Calculated properties

[r2SCAN+rVV10] Cs4Cu6S5 (P31m, no. 157): m_e* (DOS) = 1.4 m0, effective conduction band density of states (300 K) = 4.2e+19 cm⁻³, gap to the next-higher conduction band = 0.12 eV, hole effective mass m_h* = 3.2 m0, m_dh* = 4.8 m0, effective DOS N_v (T = 300 K) = 2.6e+20 cm⁻³
[DFT (LDA)] RbKCdO2 (I4mm, no. 107), (110) surface plane, film thickness 11.3 Å: calculated smallest valence-to-conduction band gap at the same k-point = 1.607 eV
[r2SCAN+rVV10] In2USnTe4 (P2/m, no. 10): density of electronic states at ε_F = 0.44 per eV per atom
[DFT (r2SCAN)] Na4TbY3S8 (R-3m, no. 166): E above hull = 0.0 meV atom⁻¹, D_calc = 3.54 g/cm^3
[DFT (r2SCAN)] Ca2HfRuO6 (P21/c): D_calc = 6.29 g/cm^3
[PET-OMAD-S (machine-learned potential)] Pt2HgSn4 (R-3m, no. 166): mean atomic volume = 22.8 Å³ per atom
[hybrid DFT (HSE06)] Li4CrSbPo2O12 (P1): largest magnitude of the magnetisation integrated over one O-centred atomic sphere = 0.16 Bohr magnetons
[r2SCAN+rVV10] Sr2OSe (P4/nmm, no. 129): average Bader volume of Sr = 18.8 Å^3, average Bader volume of O = 15.9 Å^3, average Bader volume of Se = 44.3 Å^3
[DFT (r2SCAN)] sinoite (disilicon dinitride oxide), [100], [001] shear strain component = +2.4%: calculated smallest valence-to-conduction band gap at the same k-point = 5.622 eV
[DFT (r2SCAN)] Be4B6O12Se (I-43m, no. 217): K_0 = 204 GPa
[DFT (r2SCAN)] Mg2Co (I4/mcm, no. 140): mean atomic volume = 17.2 Å³ per atom
[DFT (r2SCAN)] VCrMnRu (F-43m, no. 216): K_0 = 164 GPa